At the r²SCAN+rVV10 level, Tl$_2$ReCl$_6$ (space group Fm$\bar{3}$m, #225) shows a density of 5.81 g/cm³, an energy above competing phases of -108 meV/atom and a cohesive energy of 3.45 eV/atom.